{"compound": "L12 TiCo₃", "system": "compare: mixture", "method": "LDA against the same mixture relaxed again", "E(compound) − E(competing-phase mixture) in DFT-LDA [meV/atom]": -127}
{"compound": "intermetallic Zr₂Ni₂Sn", "space_group": "P4/mbm", "system": "compare: mixture", "method": "LDA against the same mixture", "E(compound) − E(competing-phase mixture) in DFT-LDA [meV/atom]": 22}